Calculated properties

Calculations on orthorhombic lead titanium oxide (PbTi2O5) (Pmmn, no. 59) (pressure: 3 GPa) with DFT-r2SCAN yield a total (electronic + ionic) dielectric constant of 42.7. Calculations on Ba2ScGaTe5 (Cmc21) with r2SCAN and r2SCAN+rVV10 yield a total (electronic + ionic) dielectric constant of 15.1.